Calculated properties

The Mössbauer hyperfine parameters of 155Gd in ZrNiAl-type GdPdAl was studied in r2SCAN meta-GGA, where its isomer shift against a source in SmPd3 (Gd) equals 0.26 mm/s, its quadrupole coupling (Gd) equals -2.94 mm/s, its field gradient Vzz (Gd) equals -6.67 ×10²¹ V/m² and its field gradient's asymmetry (Gd) equals 0.86. Within r²SCAN+rVV10, the 155Gd Mössbauer spectrum of GdFe(CN)6·4H2O in Cmcm is found to have an isomer shift against a source in SmPd3 (Gd) of 0.55 mm/s, a quadrupole coupling (Gd) of 3.42 mm/s, a field gradient Vzz (Gd) of 7.76 ×10²¹ V/m² and a field gradient's asymmetry (Gd) of 0.84. The 155Gd Mössbauer spectrum of Gd3ZnO in Pm-3m was studied in r2SCAN meta-GGA, where its isomer shift against a source in SmPd3 (Gd) equals 0.34 mm/s, its quadrupole coupling (Gd) equals -5.05 mm/s and its field gradient Vzz (Gd) equals -11.5 ×10²¹ V/m². Within r²SCAN+rVV10, the 155Gd Mössbauer spectrum of GdInTe2 in R-3m is found to have an isomer shift against a source in SmPd3 (Gd) of 0.55 mm/s, a quadrupole coupling (Gd) of -0.34 mm/s, a field gradient Vzz (Gd) of -0.77 ×10²¹ V/m² and a field gradient's asymmetry (Gd) of 0.15.